Calculated properties

Crystal  Symmetry  Case  Theory  Remark  Result  observed
Cr2 Mg1 Si2  I4/mmm, #139  -  r²SCAN  -  density ρ 3.83 g/cm3; E_compound − E_competing phases 172 meV/atom; cohesive energy 3.65 eV per atom; density of states at the Fermi energy 0.32 per eV per atom  -
Ru (10-11) (P63/mmc)/ZnSiN2 (010) (Pna21)  -  -  r2SCAN+rVV10  -  closest atomic contact across the interface 2.05 Å; interfacial dipole 0.185 eV  -
Mo2 Nb1 Ta6  C2/m, #12  -  r²SCAN  -  DOS(E_F) (with SOC) 0.97 per eV per atom  -
Ba1 O4 Sn3  P-62c, #190  holes in the valence band  HSE06 + SOC  -  300 K Seebeck coefficient when doped to 1e+18 carriers per cubic centimeter 562 uV/K; 300 K Seebeck coefficient when doped to 1e+19 carriers per cubic centimeter 365 uV/K; 300 K Seebeck coefficient when doped to 1e+20 carriers per cubic centimeter 176 uV/K; 300 K Seebeck coefficient when doped to 1e+21 carriers per cubic centimeter 46 uV/K  -
α-BaCr2O7  -  (010)-oriented surface, terminated by 2 O, with 2 O and Cr2O2 beneath, from the bulk band edges  r²SCAN  -  surface ionization potential (IP) 8.58 eV  -
PbSnSTe  P-1  neutral Te vacancy (next to 2 Pb and 4 Sn), 32-atom cell  r²SCAN  -  mean radial shift ⟨Δr⟩ of the defect's first neighbours (negative if inward) -0.201 Å; greatest distance moved by any host atom 0.770 Å  -
MgF2 (110) (P42/mnm)/PdS (101) (P42/m) heterostructure  -  -  r2SCAN+rVV10 with HSE06 band edges  -  valence band offset E_v(MgF2) − E_v(PdS) -4.36 eV; conduction band offset E_c(MgF2) − E_c(PdS) 4.39 eV  -
Hg1 Se1 Te4 Zn4  I-4, #82  -  MACE-MPA-0 (machine-learned potential)  -  mean atomic volume 29.8 Å^3/atom  -
Br6 Cs2 Ga1 Ti1  Immm, #71  -  HSE  -  theoretical band-gap energy 2.40 eV  -
Ca2HgCl6  C2/m  -  r2SCAN+rVV10  -  average Ca Bader charge 1.60 e; average Hg Bader charge 0.95 e; average Cl Bader charge -0.69 e  -
Al5 C3 N1  P63mc, #186  substitutional P impurity at the C site, Wyckoff position 2a (0, 0, 0.35)  HSE  -  charge-state transition level (+/0) referenced to the VBM 1.54 eV; charge-state transition level (+/0) under the CBM 0.09 eV  -
As1 Hf1 P1 Zr1  P-3m1, #164  (11-20)-oriented surface, t_film = 9.2 Å  GGA-PBEsol  -  electronic density of states near the Fermi level (within about 0.2 eV) 0.479 states/eV per atom  -
As1 Ba2 Ge1 Pd6  R-3m, #166  -  SevenNet-0 (machine-learned potential)  -  E_form -0.72 eV per atom  -
Cd3 Se1 Te2  Cc, #9  -  r2SCAN+rVV10 shifted to the HSE06 gap  -  theoretical absorption onset relative to the band gap 0.06 eV; energy at which direct absorption first reaches 10 per micrometre 2.80 eV; optical absorption coefficient for vertical transitions at a wavelength of 589 nm 5.2 per μm; maximum theoretical PV efficiency for a 0.5-micrometer-thick absorber (direct absorption only) 30.0 %  -
Cu3 Li1 Te4 Zr1  P-43m, #215  -  GGA-PBEsol  -  mean atomic volume 25.2 Å^3/atom  -
vuorelainenite (MnV2O4)  -  -  r2SCAN+D4  -  unit-cell parameter a 8.446 Å  a = 8.52 Å (cubic spinel, 298 K)
ordered AlSb0.125As0.875  F-43m, #216  121Sb nuclear gamma resonance (NGR) spectrum  r²SCAN  -  antimony isomer shift referenced to InSb 1.79 mm/s; Sb quadrupole interaction eQV_zz 0.00 mm/s  -
Ba2 Ge3  Imm2, #44  -  r²SCAN  -  average Ba Bader charge 1.24 e; average Ge Bader charge -0.83 e  -
Ca1 Se5 Y4  R-3m, #166  -  r²SCAN  -  shear modulus 36.0 GPa; E-modulus 93.0 GPa; Poisson's ratio σ 0.29; density ρ 5.41 g/cm3; B 74.4 GPa; universal anisotropy index A^U 2.7  -
Ce2 Ir3 Pd1 Si4  P-4m2, #115  -  HSE12  -  theoretical band-gap energy 0.00 eV  -
Ag1 H1 O6 P2  C2/c, #15  -  r2SCAN + SOC  -  valence-band spin splitting Δ_v 0.00 meV; spin-splitting parameter α of the valence band 0.00 eV Å; conduction-electron spin splitting 0.00 meV; spin-splitting coefficient α for conduction electrons 0.00 eV Å  -
Sc2In4O9  P-3c1  electrons  r2SCAN + SOC  -  maximum PF/τ at 300 K 2.3 ×10¹⁰ W/(m K² s); maximum PF/τ at 600 K 6.8 ×10¹⁰ W/(m K² s); maximum PF/τ at 900 K 12 ×10¹⁰ W/(m K² s)  -
lakargiite (CaZrO3)  -  electron transport  HSE06 + SOC  -  max. power factor/τ (Seebeck magnitude ≥ 100 μV/K, T = 300 K) 6.3 ×10¹⁰ W/(m K² s)  -
Al0.3125Ga0.6875N/AlN on AlN(0001)  -  -  HSE06 + SOC  this method failed a lab check: barrier for holes  valence band offset E_v(Al0.3125Ga0.6875N) − E_v(AlN) 0.607 eV  -